First-principles data

Crystal; Space group; lab value; Theory; Formation energy [eV per atom]
Al4P2S3; Cc; -; r2SCAN; -1.0
SrAl2Si2O8 (strontium aluminosilicate); P-3; -; r2SCAN; -3.3
β-cristobalite silica; I-42d; SiO2 (low-temperature quartz, P3121): formation enthalpy = -911.5 kJ/mol, or -3.149 eV/atom (298 K); PBE; -2.8
GaInP2; P3m1; -; PET-OMAD-S (machine-learned potential); -0.3